Simulation summary

According to r2SCAN, K2La2MnO5 [R3m] has a unit cell volume (hexagonal axes, 60 atoms) of 1048 Å³. According to r2SCAN, Ca2Ir3 [Immm, orthorhombic] has a unit cell volume of 205.4 Å³ and a number of formula units Z of 2. According to r2SCAN, Zr2TiPt2NiGe3 [Imm2, orthorhombic] has a unit cell volume of 324.4 Å³ and a number of atoms in the cell of 18. At the PBEsol level, Hg2GePbP4 [I-4, tetragonal] shows a unit cell volume of 390.3 Å³ and a number of formula units Z of 2. At the optB88-vdW level, Pd3Ag2Sn [Cmmm, orthorhombic] shows a unit cell volume of 205.4 Å³, a number of atoms in the cell of 12 and a volume per atom of 17.11 Å³. According to MACE-MPA-0+D3(BJ) (machine-learned potential), Ca4O4Br3Cl [Cm, monoclinic] has a unit cell volume (24 atoms) of 507.2 Å³ and a volume per atom of 21.13 Å³. At the r2SCAN+rVV10 level, In6Se5S [Cm] shows a unit cell volume (24 atoms) of 694.7 Å³. According to r2SCAN, Hg2Al3GaSe4 [Cm, monoclinic] has a unit cell volume of 558.8 Å³ and a number of atoms in the cell of 20.